First-principles data

compound  symmetry  functional  result  experiment
Nb3CS3  P21/m  DFT-r2SCAN  energy above the convex hull 49 meV atom⁻¹; energy of cohesion 6.20 eV atom⁻¹; electronic density of states at the Fermi level N(E$_F$) 0.30 per eV per atom; γ$_{bare}$ 5.04 mJ/(mol K²); calculated density 5.61 g/cm³  -
Zr$_2$Rh$_3$Pt$_3$  Pmmm, #47  DFT-r2SCAN  energy above the convex hull 0.0 meV atom⁻¹; energy of cohesion 6.57 eV atom⁻¹; electronic density of states at the Fermi level N(E$_F$) 0.73 per eV per atom; γ$_{bare}$ 13.76 mJ/(mol K²); calculated density 14.28 g/cm³; formation energy with SOC -0.963 eV atom⁻¹  -
YZrN$_2$  P4/mmm, #123  DFT-r2SCAN  energy above the convex hull 59 meV atom⁻¹; energy of cohesion 6.76 eV atom⁻¹; electronic density of states at the Fermi level N(E$_F$) 0.21 per eV per atom; γ$_{bare}$ 2.04 mJ/(mol K²); calculated density 6.55 g/cm³  -
CaNi$_5$P$_2$  Immm, #71  DFT-r2SCAN  energy above the convex hull 6 meV atom⁻¹; energy of cohesion 4.65 eV atom⁻¹; electronic density of states at the Fermi level N(E$_F$) 0.64 per eV per atom; γ$_{bare}$ 12.00 mJ/(mol K²); calculated density 6.40 g/cm³  -
Rb$_3$Cu$_2$InF$_9$  C2/m, #12  r2SCAN+U  energy above the convex hull 39 meV atom⁻¹; electronic density of states at the Fermi level N(E$_F$) 0.06 per eV per atom; γ$_{bare}$ 2.0 mJ/(mol K²); calculated density 4.91 g/cm³  -
La$_3$CuGaSe$_7$  P6$_3$, #173  r2SCAN+rVV10  energy above the convex hull 23 meV atom⁻¹; energy of cohesion 4.89 eV atom⁻¹; electronic density of states at the Fermi level N(E$_F$) 0.47 per eV per atom; γ$_{bare}$ 13.4 mJ/(mol K²); calculated density 6.05 g/cm³  -
Sr$_3$RhIn$_3$Sn$_2$  P-62m, #189  DFT-r2SCAN  energy above the convex hull 69 meV atom⁻¹; energy of cohesion 3.33 eV atom⁻¹; electronic density of states at the Fermi level N(E$_F$) 0.70 per eV per atom; γ$_{bare}$ 14.85 mJ/(mol K²); calculated density 6.33 g/cm³; formation energy with SOC -0.610 eV atom⁻¹  -
BaPtBi$_2$  Cmmm, #65  r2SCAN+rVV10  energy above the convex hull 12 meV atom⁻¹; energy of cohesion 4.11 eV atom⁻¹; electronic density of states at the Fermi level N(E$_F$) 0.14 per eV per atom; γ$_{bare}$ 1.36 mJ/(mol K²); calculated density 10.16 g/cm³; formation energy with SOC -0.689 eV atom⁻¹  -
Sr2IrSi3  Fmmm  DFT-r2SCAN  energy above the convex hull 54 meV atom⁻¹; energy of cohesion 4.77 eV atom⁻¹; electronic density of states at the Fermi level N(E$_F$) 0.38 per eV per atom; γ$_{bare}$ 5.40 mJ/(mol K²); calculated density 5.38 g/cm³; formation energy with SOC -0.642 eV atom⁻¹  -
LaY5Mg6  Cmmm  DFT-r2SCAN  energy above the convex hull 6 meV atom⁻¹; energy of cohesion 3.01 eV atom⁻¹; electronic density of states at the Fermi level N(E$_F$) 1.11 per eV per atom; γ$_{bare}$ 31.4 mJ/(mol K²); calculated density 3.56 g/cm³  -
La$_3$IrAl$_3$Sn$_2$  P-62m, #189  DFT-r2SCAN  energy above the convex hull 105 meV atom⁻¹; energy of cohesion 4.82 eV atom⁻¹; electronic density of states at the Fermi level N(E$_F$) 0.27 per eV per atom; γ$_{bare}$ 5.85 mJ/(mol K²); calculated density 6.90 g/cm³; formation energy with SOC -0.801 eV atom⁻¹  -
PaNp$_2$O$_6$  Immm, #71  DFT-r2SCAN  energy above the convex hull 3 meV atom⁻¹; energy of cohesion 7.39 eV atom⁻¹; electronic density of states at the Fermi level N(E$_F$) 0.37 per eV per atom; γ$_{bare}$ 7.83 mJ/(mol K²); calculated density 10.93 g/cm³; formation energy with SOC -3.801 eV atom⁻¹  -
La$_3$Ir$_4$Ge$_4$  Immm, #71  DFT-r2SCAN  energy above the convex hull 0.0 meV atom⁻¹; energy of cohesion 6.00 eV atom⁻¹; electronic density of states at the Fermi level N(E$_F$) 0.47 per eV per atom; γ$_{bare}$ 12.2 mJ/(mol K²); calculated density 10.84 g/cm³; formation energy with SOC -0.911 eV atom⁻¹  -
Cr$_3$Te$_2$S$_2$  C2/m, #12  DFT-r2SCAN  energy above the convex hull 14 meV atom⁻¹; energy of cohesion 3.71 eV atom⁻¹; electronic density of states at the Fermi level N(E$_F$) 0.31 per eV per atom; γ$_{bare}$ 5.18 mJ/(mol K²); calculated density 5.23 g/cm³; formation energy with SOC -0.722 eV atom⁻¹  -
Sc$_2$SnC MAX phase  -  DFT-r2SCAN  energy above the convex hull 0.0 meV atom⁻¹; energy of cohesion 5.52 eV atom⁻¹; electronic density of states at the Fermi level N(E$_F$) 0.41 per eV per atom; γ$_{bare}$ 3.88 mJ/(mol K²); calculated density 5.02 g/cm³; formation energy with SOC -0.787 eV atom⁻¹  -
Na2CeHfTe4  P2/m  r2SCAN+rVV10  energy above the convex hull 62 meV atom⁻¹; energy of cohesion 4.15 eV atom⁻¹; electronic density of states at the Fermi level N(E$_F$) 0.48 per eV per atom; γ$_{bare}$ 9.04 mJ/(mol K²); calculated density 5.99 g/cm³; formation energy with SOC -1.220 eV atom⁻¹  -
MnNiAu  Imm2, #44  DFT-r2SCAN  energy above the convex hull 97 meV atom⁻¹; energy of cohesion 3.94 eV atom⁻¹; electronic density of states at the Fermi level N(E$_F$) 0.32 per eV per atom; γ$_{bare}$ 2.28 mJ/(mol K²); calculated density 12.17 g/cm³; formation energy with SOC -0.189 eV atom⁻¹  -
Ca3MgGa3  Cmcm  DFT-r2SCAN  energy above the convex hull 40 meV atom⁻¹; energy of cohesion 2.79 eV atom⁻¹; electronic density of states at the Fermi level N(E$_F$) 0.59 per eV per atom; γ$_{bare}$ 9.73 mJ/(mol K²); calculated density 3.28 g/cm³  -
Hf$_2$NiSb  P2$_1$/m, #11  DFT-r2SCAN  energy above the convex hull 32 meV atom⁻¹; energy of cohesion 5.54 eV atom⁻¹; electronic density of states at the Fermi level N(E$_F$) 0.68 per eV per atom; γ$_{bare}$ 6.40 mJ/(mol K²); calculated density 11.61 g/cm³; formation energy with SOC -0.558 eV atom⁻¹  -
PtCu$_2$Sn$_8$  C2/m, #12  DFT-r2SCAN  energy above the convex hull 123 meV atom⁻¹; energy of cohesion 3.59 eV atom⁻¹; electronic density of states at the Fermi level N(E$_F$) 0.31 per eV per atom; γ$_{bare}$ 7.9 mJ/(mol K²); calculated density 7.91 g/cm³; formation energy with SOC 0.010 eV atom⁻¹  -
Mg$_2$AuZn$_3$  Fmmm, #69  DFT-r2SCAN  energy above the convex hull 39 meV atom⁻¹; energy of cohesion 2.14 eV atom⁻¹; electronic density of states at the Fermi level N(E$_F$) 0.24 per eV per atom; γ$_{bare}$ 3.42 mJ/(mol K²); calculated density 7.30 g/cm³; formation energy with SOC -0.267 eV atom⁻¹  -
La8Bi3As3  C2  r2SCAN+rVV10  energy above the convex hull 53 meV atom⁻¹; energy of cohesion 4.94 eV atom⁻¹; electronic density of states at the Fermi level N(E$_F$) 0.80 per eV per atom; γ$_{bare}$ 26.3 mJ/(mol K²); calculated density 7.56 g/cm³; formation energy with SOC -1.310 eV atom⁻¹  -
Ti$_2$Cu$_3$Si  P6$_3$/mmc, #194  DFT-r2SCAN  energy above the convex hull 11 meV atom⁻¹; energy of cohesion 4.66 eV atom⁻¹; electronic density of states at the Fermi level N(E$_F$) 0.42 per eV per atom; γ$_{bare}$ 5.94 mJ/(mol K²); calculated density 6.56 g/cm³  -
Ti4AlGe6Si  I-4m2  DFT-r2SCAN  energy above the convex hull 19 meV atom⁻¹; energy of cohesion 4.65 eV atom⁻¹; electronic density of states at the Fermi level N(E$_F$) 0.22 per eV per atom; γ$_{bare}$ 6.4 mJ/(mol K²); calculated density 6.02 g/cm³  -
LiPtBi$_2$  P-3m1, #164  DFT-r2SCAN  energy above the convex hull 0.0 meV atom⁻¹; energy of cohesion 3.38 eV atom⁻¹; electronic density of states at the Fermi level N(E$_F$) 0.29 per eV per atom; γ$_{bare}$ 2.72 mJ/(mol K²); calculated density 11.05 g/cm³; formation energy with SOC -0.377 eV atom⁻¹  -
BaSrCaAu$_2$  C2/m, #12  DFT-r2SCAN  energy above the convex hull 33 meV atom⁻¹; energy of cohesion 3.23 eV atom⁻¹; electronic density of states at the Fermi level N(E$_F$) 0.50 per eV per atom; γ$_{bare}$ 5.85 mJ/(mol K²); calculated density 6.11 g/cm³; formation energy with SOC -0.678 eV atom⁻¹  -
CaPdGe  Imm2, #44  DFT-r2SCAN  energy above the convex hull 0.0 meV atom⁻¹; energy of cohesion 4.19 eV atom⁻¹; electronic density of states at the Fermi level N(E$_F$) 0.40 per eV per atom; γ$_{bare}$ 2.79 mJ/(mol K²); calculated density 6.11 g/cm³  -
CuGe  P6$_3$/mmc, #194  DFT-r2SCAN  energy above the convex hull 119 meV atom⁻¹; energy of cohesion 3.77 eV atom⁻¹; electronic density of states at the Fermi level N(E$_F$) 0.32 per eV per atom; γ$_{bare}$ 1.52 mJ/(mol K²); calculated density 7.41 g/cm³  -
Sc2ZnAl9  P4/mmm  DFT-r2SCAN  energy above the convex hull 54 meV atom⁻¹; energy of cohesion 3.76 eV atom⁻¹; electronic density of states at the Fermi level N(E$_F$) 0.42 per eV per atom; γ$_{bare}$ 11.9 mJ/(mol K²); calculated density 3.29 g/cm³  -
SnNbS$_2$  P6$_3$/mmc, #194  DFT-r2SCAN  energy above the convex hull 0.0 meV atom⁻¹; energy of cohesion 4.89 eV atom⁻¹; electronic density of states at the Fermi level N(E$_F$) 0.28 per eV per atom; γ$_{bare}$ 2.64 mJ/(mol K²); calculated density 5.42 g/cm³; formation energy with SOC -0.982 eV atom⁻¹  density 5.51 g/cm³ (X-ray density, X-ray powder diffraction)
Ba$_7$Mg  Fm-3m, #225  DFT-r2SCAN  energy above the convex hull 75 meV atom⁻¹; energy of cohesion 1.94 eV atom⁻¹; electronic density of states at the Fermi level N(E$_F$) 1.20 per eV per atom; γ$_{bare}$ 22.56 mJ/(mol K²); calculated density 3.44 g/cm³  -
Sc$_5$Ir$_4$Pd  P4/mmm, #123  DFT-r2SCAN  energy above the convex hull 4 meV atom⁻¹; energy of cohesion 6.36 eV atom⁻¹; electronic density of states at the Fermi level N(E$_F$) 0.27 per eV per atom; γ$_{bare}$ 6.3 mJ/(mol K²); calculated density 10.85 g/cm³; formation energy with SOC -1.069 eV atom⁻¹  -